Hf2NiAg3 (space group P4mm) by r2SCAN -> cell volume V (Z = 1) 103.6 Å³, volume per atom 17.26 Å³
Hf2CoP (space group P21/m) by r2SCAN -> cell volume V (8 atoms) 128.3 Å³
Zr3C (space group P6322) by SevenNet-0 (machine-learned potential) -> cell volume V (Z = 2) 153.4 Å³, volume per atom 19.18 Å³
BaSrLuBiO6 (space group F-43m) by OFR2 -> cell volume V 605.1 Å³, number of atoms in the cell 40, volume per atom 15.13 Å³
Cs1 Ta4 Te6 (space group P-1, no. 2) by r²SCAN+rVV10 -> cell volume V (22 atoms) 722.7 Å³, volume per atom 32.85 Å³
Ca3 F1 N3 Si1 (space group C2/c, no. 15) by r2SCAN -> cell volume V (64 atoms) 875.5 Å³, volume per atom 13.68 Å³
ordered Ga0.8Al0.2N (space group I-4m2, no. 119) by r2SCAN -> cell volume V 223.6 Å³, number of atoms in the cell 20
Al2 O6 Pb1 Sr1 (space group P4/mmm, no. 123) by r²SCAN+rVV10 -> cell volume V (Z = 1) 105.7 Å³
ordered In0.6Ga0.2Al0.2As (space group R3m, no. 160) by LDA -> cell volume V (hexagonal axes, 30 atoms) 770.2 Å³, volume per atom 25.67 Å³
zinc-blende indium arsenide (space group F-43m, no. 216) by r²SCAN+rVV10 -> cell volume V 225.0 Å³, number of formula units Z 4
Se3 Si1 Y4 (space group I4/mmm, no. 139) by r2SCAN -> cell volume V 388.6 Å³, number of formula units Z 2
CaFe2TiO6 (space group R3) by MACE-MPA-0 (machine-learned potential) -> cell volume V (hexagonal axes) 342.5 Å³, number of atoms in the cell 30
NdSF (space group Cmme) by SevenNet-0 (machine-learned potential) -> cell volume V 218.5 Å³, number of formula units Z 4
Ag3 Eu1 Ga1 (space group I4mm, no. 107) by PET-OMat-S (machine-learned potential) (remark: doubtful: it relaxed to a cell whose proportions differ from the given one's by over 8%) -> cell volume V 224.6 Å³, number of atoms in the cell 10
Bi2 Br1 Lu1 O4 (space group P4/mmm, no. 123) by PBE -> cell volume V (8 atoms) 141.2 Å³, volume per atom 17.65 Å³
Na1 Se2 Ti1 (space group R-3m, no. 166) by PBEsol -> cell volume V (hexagonal axes, 12 atoms) 243.8 Å³, volume per atom 20.32 Å³